Computed values

Formula & Space group & Case & Method & ΔH_f [eV atom⁻¹] & measured \\
\hline
La6Ag3Au & P21/m & - & r²SCAN & -0.32 & - \\
orthorhombic SnNiY₂Se₆ & Pmc2₁ & - & r2SCAN+rVV10 & -1.18 & - \\
barite-type CrBaO₄ & - & spin-paired calculation & r2SCAN+U & -2.51 & CrBaO4 (Pnma): formation enthalpy -1428 kJ/mol (298 K) \\
rhombohedral PbCaC₂O₆ & R-3 & - & SCAN & -2.00 & - \\